Measured properties

composition	Sommerfeld coefficient (experimental) [mJ/(mol K²)]
Pd (fcc)	10